Computed values

Compound; Space group; Case; Theory; ΔEf [eV]
BaZnPF; P4/nmm, No. 129; neutral zinc vacancy, in the zinc-rich limit; r2SCAN; 2.08